| Crystal | Symmetry | Theory | Unit cell volume (8 atoms) [Å³] |
|---|---|---|---|
| NiPtGe2 | P2_1/m, monoclinic | r²SCAN | 119.2 |